According to diffusion Monte Carlo on cohesion (with LDA's fixed nodes), orthorhombic SbNS₂Cl₆ (Immm, No. 71) has a DMC cohesive energy of 2.56 eV/atom.

At the HSEsol level, orthorhombic BaZn₂Sb₂ (Pnma, No. 62) shows a formation energy from the elements of -0.66 eV/atom.

At the r²SCAN+D3 level, La3GdO4Cl4 (P4mm) shows a maximum local moment m_max of 6.86 Bohr magnetons, a saturation magnetic polarisation Js of 0.36 T and an energy gain of the FM state over the most stable alternative spin configuration of 0.0 meV per magnetic atom.

When CrO(OH) (bracewellite, Pnma) is measured, the density is 4.286 g/cm³ (calculated from X-ray cell). According to PBE, guyanaite (CrO(OH)) (Pmn2₁, No. 31) has a density ρ of 4.45 g/cm^3, an energy relative to competing phases of 20 meV/atom and a cohesive energy of the solid of 4.77 eV/atom.

At the PBE level, hexagonal PrCo₃B₂ (P6/mmm, No. 191) shows a volume per atom of 11.4 Å^3/atom.

At the PBE level, monoclinic ordered Sn₀.₇₅Si₀.₂₅O₂ (C2, No. 5) shows a CBM effective mass of 0.30 m_0.

At the r²SCAN level, GaSe:Cd ([Cd] = 10^17.2 cm⁻³, growth temperature 650 °C, anion share 0.9) shows a log10 of the free hole concentration p in cm⁻³ of 16.89, an acceptor level EA of 0.124 eV and a solute supersaturation Δμ of -0.00138 eV.

At the r2SCAN level, rhombohedral Fe₃AlO₆ (R3̄, No. 148) shows a net magnetization of 0.00 Bohr magnetons per atom.

According to r2SCAN, Bi2AsS2 (C2/m) has an electron DOS mass of 0.80 m_0, a m*e along the lightest axis of 0.10 m_0, an effective electron mass mn* in the direction of largest mass of 0.94 m_0, a CB to CB+1 separation ΔE at the CBM k-point of 0.62 eV, a density of states effective mass of holes mdh of 0.32 m_0 and a mh* along the lightest direction of 0.20 m_0.

At the r²SCAN+rVV10 level, Ba2HgCd2Bi3 (Cmcm) shows a ħω_p (minimum over directions) of 0.67 eV, a largest principal plasma frequency of 4.21 eV, an rms Fermi velocity of 6.81 10⁵ m/s, a bulk resistivity times mean free path, ρ0λ of 39.1 10⁻¹⁶ Ω m², a best-axis ρλ product of 25.3 10⁻¹⁶ Ω m² and a resistivity times electron mean free path along the axis where the product is largest of 444.8 10⁻¹⁶ Ω m².

According to HSE06, α-CdSO₄ has a computed smallest direct gap of 5.44 eV.

According to PBE, tetragonal TiWIrCu (P4mm, No. 99) has a density of states within about 0.2 eV of the Fermi energy of 0.725 states/eV per atom and a mean magnitude of the group velocity on the Fermi surface of 2.511 10⁵ m/s.